| formula | symmetry | functional | remark | result | expt. |
|---|---|---|---|---|---|
| tetragonal InTlSe2 | - | HSE06@PBE | - | calculated E_g (direct) 0.912 eV | smallest direct gap = 1.36 eV (TlSe type, single crystal, forbidden direct transition fit, optical absorption) |
| BaInGa3 | I4mm | DFT (r2SCAN) | - | electrical resistivity at 300 K 24.9 μΩ cm | - |
| hcp Mg | - | DFT (PBEsol) | - | bulk resistivity × MFP, directional mean 9.492 10⁻¹⁶ Ω m²; product of resistivity and electron mean free path in the ab plane 9.809 10⁻¹⁶ Ω m²; ρ × λ parallel to the c axis 8.917 10⁻¹⁶ Ω m²; Poisson's ratio (Hill) 0.275; polycrystalline longitudinal elastic wave velocity v_l 5.970 km/s; polycrystalline transverse sound velocity 3.324 km/s | Poisson's ratio = 0.29 (>99% pure), longitudinal speed of sound = 5823 m/s (293 K), transverse speed of sound = 3132 m/s, or 3.132 km/s (polycrystal, 298 K, as-extruded, textured, shear polarised along extrusion direction, ultrasonic pulse) |
| MoTiC | I-4m2, no. 119 | DFT (PBEsol) | - | product of resistivity and electron mean free path in the ab plane 14.03 10⁻¹⁶ Ω m²; ρ × λ parallel to the c axis 16.52 10⁻¹⁶ Ω m²; Poisson's ratio (Hill) 0.290; polycrystalline longitudinal elastic wave velocity v_l 7.152 km/s; polycrystalline transverse sound velocity 3.888 km/s; elastic Debye temperature θ_D 554.5 K | - |
| BeU2C2 | I4/mmm, no. 139 | DFT (r2SCAN) | - | density ρ 12.26 g/cm3; E_coh 6.25 eV/atom; N(E_F) 0.854 per eV per atom | - |
| AlCuAgTa | P4mm, no. 99 | SevenNet-0 (machine-learned potential) | doubtful: it relaxed to a cell whose proportions differ from the given one's by over 8% | compression modulus 158 GPa | - |
| Al2CuCo | Fm-3m, no. 225 | PET-OMat-S (machine-learned potential) | - | lowest q = 0 optical phonon frequency ν_opt (minus sign if imaginary) 151.2 1/cm | - |
| Co9U3Ge2B4 | P6/mmm, no. 191 | DFT (r2SCAN) | - | formation enthalpy -0.32 eV/atom | - |